{"formula": "Fe1 Rh1 Se2", "sg": "P-4m2", "xc": "r2SCAN+rVV10", "largest sphere-integrated spin magnetic moment [μB]": 3.05}